| compound | symmetry | system | functional | remark | result |
|---|---|---|---|---|---|
| Tb3Co2Ge4 | C2/m | - | r2SCAN | 4f moments left out | largest atomic moment 1.22 μB; magnetisation 0.00 T; size of the spin polarisation at Fermi level 0.00 %; lead of parallel spins over the best other order -24 meV per magnetic atom |
| Y2PoO2 | I4/mmm, tetragonal | - | r2SCAN | - | energy above hull 0.0 meV/atom; cohesive energy 6.36 eV/atom; density 7.01 g/cm³; formation energy with spin-orbit coupling -3.101 eV/atom |
| PdSe2Cl6 | C2/c, monoclinic | - | r²SCAN+rVV10 shifted to the HSE06 gap | - | refractive index at long wavelengths 2.19; electronic permittivity 4.79; refractive index at 589 nm 2.35; birefringence at long wavelengths 0.181; birefringence at 589 nm 0.282; Abbe number 7.4 |
| LiNO3 | R-3c, rhombohedral | - | r2SCAN | - | electron density of states mass 6.8 m_e; effective density of conduction states at 300 K 4.4e+20 per cm³; distance to the next conduction band 0.00 eV; hole mass 4.2 m_e; hole density of states mass 24 m_e; effective density of valence states at 300 K 2.9e+21 per cm³ |
| Sr2InNbO6 | P21/c, monoclinic | at 600 K | r2SCAN | - | frequency below which heat is carried (50%) 64 cm-1; frequency below which heat is carried (90%) 260 cm-1 |
| rutile GeO2 | - | complex formed by F incorporated on the O sublattice and an O monovacancy | r2SCAN | - | metastable transition level above valence band (+3/+2) 1.42 eV; metastable transition level above valence band (+2/+1) 0.89 eV |
| Y2ZnTiO6 | P21/c | holes | r²SCAN with spin–orbit coupling | - | Seebeck coefficient at 300 K (doping 1e+18 per cm³) 793 μV/K; Seebeck coefficient at 300 K (doping 1e+19 per cm³) 594 μV/K; Seebeck coefficient at 300 K (doping 1e+20 per cm³) 397 μV/K; Seebeck coefficient at 300 K (doping 1e+21 per cm³) 204 μV/K |
| BaCo4Sb2O12 | I4/m, tetragonal | at 300 K | r²SCAN+U | - | lattice thermal conductivity (a) 8.6 W/(m K); lattice thermal conductivity (b) 8.6 W/(m K); lattice thermal conductivity (c) 17 W/(m K) |
| ordered AgAl0.5Ga0.5Se2 | I-4, tetragonal | -0.8% biaxial strain in the (001) plane | HSE06@PBE | - | computed smallest direct gap 1.791 eV |
| indium beta-alumina (InAl11O17) | - | at 300 K | r2SCAN | - | lattice thermal conductivity 6.6 W/(m K); isotopically pure lattice thermal conductivity 6.8 W/(m K); lattice thermal conductivity in 100 nm grains 5.5 W/(m K); lattice thermal diffusivity 2.6 mm²/s; isochoric heat capacity 2.53 MJ/(m³ K); heat capacity weighted anharmonic linewidth percent of frequency 1.4 |
| Y2ZnGa | P4/mmm, tetragonal | - | r2SCAN | - | wavelength (dip in reflectance) 500 nm; reflectance (dip in reflectance) 53 % |
| Sc5CuAl4 | P4/mmm, tetragonal | - | r2SCAN | - | shear modulus 45.4 GPa; Young's modulus 115 GPa; Poisson ratio 0.27; density 3.48 g/cm³; hydrostatic bulk modulus 81.9 GPa; universal anisotropy index 4.2 |